We ran DFT-r2SCAN on In2O3 (space group Pbcn) and found that its volume of the unit cell (20 atoms) is 248.3 Å³.

When Cr₂Zr₂C₃Si (space group P3m1) is calculated with DFT (LDA), the volume of the unit cell (16 atoms) is 183.7 Å³.

We ran DFT-r2SCAN on Ti2HfCN2 (space group I4/mmm) and found that its volume of the unit cell is 126.7 Å³ and its number of atoms in the cell is 12.

When Na₂PbCuBr₆ (space group Fm3̄m) is calculated with PET-OMat-S (machine-learned potential), the volume of the unit cell is 1314 Å³ and the number of formula units Z is 4.

When Ni₂HgGe (space group Fm3̄m) is calculated with DFT-r2SCAN, the volume of the unit cell is 224.4 Å³, the number of atoms in the cell is 16 and the volume per atom is 14.03 Å³.

We ran DFT-PBE on PdSe₂ (space group Pa3̄) and found that its volume of the unit cell is 246.2 Å³ and its number of formula units Z is 4.

When AlBiO₄ (space group Cmmm) is calculated with DFT-r2SCAN, the volume of the unit cell is 134.2 Å³, the number of atoms in the cell is 12 and the volume per atom is 11.19 Å³.

We ran DFT-PBEsol on Au3Cu (space group Cmmm) and found that its volume of the unit cell (8 atoms) is 126.4 Å³.

When V₂MnCo₃Ga₂ (space group Pn3̄m) is calculated with DFT-PBE, the volume of the unit cell is 190.7 Å³ and the number of formula units Z is 2.

When Cs4ZnAs2 (space group R-3m) is calculated with DFT-r2SCAN, the volume of the unit cell (hexagonal axes) is 964.5 Å³ and the number of atoms in the cell is 21.

We ran DFT-r2SCAN on LaRuZn₄ (space group F4̄3m) and found that its volume of the unit cell is 400.7 Å³, its number of atoms in the cell is 24 and its volume per atom is 16.70 Å³.

We ran DFT-HSE06 on Zr6PdSi2 (space group P-62m) and found that its volume of the unit cell (Z = 1) is 178.6 Å³.